{"compound": "orthorhombic Y2CoIr2", "space_group": "No. 71", "method": "r²SCAN", "hull distance [meV atom⁻¹]": 20, "cohesive energy per atom [eV atom⁻¹]": 6.12, "electronic density of states at the Fermi level N(EF) [per eV per atom]": 0.60, "band-structure Sommerfeld coefficient γ_band [mJ/(mol K²)]": 7.05, "mass per unit volume [g/cm3]": 10.56, "SOC-corrected formation energy [eV atom⁻¹]": -0.671}
{"compound": "orthorhombic Y3Ag4Al4", "space_group": "No. 71", "method": "r²SCAN", "hull distance [meV atom⁻¹]": 57, "cohesive energy per atom [eV atom⁻¹]": 3.87, "electronic density of states at the Fermi level N(EF) [per eV per atom]": 0.48, "band-structure Sommerfeld coefficient γ_band [mJ/(mol K²)]": 12.5, "mass per unit volume [g/cm3]": 5.88}
{"compound": "YCuGa", "space_group": "Pnma", "method": "r²SCAN", "hull distance [meV atom⁻¹]": 0.0, "cohesive energy per atom [eV atom⁻¹]": 4.20, "electronic density of states at the Fermi level N(EF) [per eV per atom]": 0.51, "band-structure Sommerfeld coefficient γ_band [mJ/(mol K²)]": 3.63, "mass per unit volume [g/cm3]": 6.54}
{"compound": "AcHO", "space_group": "R-3m", "method": "r2SCAN, harmonic", "ratio of the frequencies just above and just below the lowest phonon gap in r2SCAN (1 for a gapless spectrum)": 1.55, "E_ZPE (r2SCAN) [meV atom⁻¹]": 77.2, "vibrational contribution to the entropy at 298 K using the r²SCAN functional [J/(mol K)]": 63.9}
{"compound": "orthorhombic Zr3Ga5", "space_group": "No. 63", "method": "r²SCAN", "hull distance [meV atom⁻¹]": 0.0, "cohesive energy per atom [eV atom⁻¹]": 4.58, "electronic density of states at the Fermi level N(EF) [per eV per atom]": 0.34, "band-structure Sommerfeld coefficient γ_band [mJ/(mol K²)]": 6.48, "mass per unit volume [g/cm3]": 7.28}
{"compound": "hexagonal BaAg2", "space_group": "No. 191", "method": "r²SCAN", "phonon contribution to the entropy (T = 50 K) [J/(mol K)]": 34.5, "phonon contribution to the entropy (T = 100 K) [J/(mol K)]": 75.9, "phonon contribution to the entropy (T = 200 K) [J/(mol K)]": 124.5, "phonon contribution to the entropy (T = 298 K) [J/(mol K)]": 153.6, "phonon contribution to the entropy (T = 600 K) [J/(mol K)]": 205.8, "phonon contribution to the entropy (T = 1000 K) [J/(mol K)]": 243.9}
{"compound": "L10 VIr", "method": "PBEsol+DMFT", "electronic specific-heat coefficient γ [mJ/(mol K²)]": 6.678}
{"compound": "tetragonal LuCoBN", "space_group": "No. 129", "system": "at the lattice parameters of YCoBN", "method": "PBEsol+DMFT", "electronic specific-heat coefficient γ [mJ/(mol K²)]": 3.052}
{"compound": "hexagonal MnFe", "space_group": "No. 187", "method": "PBEsol+DMFT", "electronic specific-heat coefficient γ [mJ/(mol K²)]": 7.718}
{"compound": "LaCoN3", "space_group": "Cmmm", "method": "r²SCAN", "hull distance [meV atom⁻¹]": 63, "cohesive energy per atom [eV atom⁻¹]": 5.18, "electronic density of states at the Fermi level N(EF) [per eV per atom]": 0.19, "band-structure Sommerfeld coefficient γ_band [mJ/(mol K²)]": 2.25, "mass per unit volume [g/cm3]": 6.17}
{"compound": "cubic Sc2RhPd", "space_group": "No. 225", "method": "r²SCAN", "hull distance [meV atom⁻¹]": 16, "cohesive energy per atom [eV atom⁻¹]": 5.37, "electronic density of states at the Fermi level N(EF) [per eV per atom]": 0.53, "band-structure Sommerfeld coefficient γ_band [mJ/(mol K²)]": 5.00, "mass per unit volume [g/cm3]": 7.22}
{"compound": "orthorhombic YNiCu", "space_group": "No. 51", "method": "r²SCAN", "hull distance [meV atom⁻¹]": 24, "cohesive energy per atom [eV atom⁻¹]": 4.51, "electronic density of states at the Fermi level N(EF) [per eV per atom]": 0.68, "band-structure Sommerfeld coefficient γ_band [mJ/(mol K²)]": 4.77, "mass per unit volume [g/cm3]": 6.62}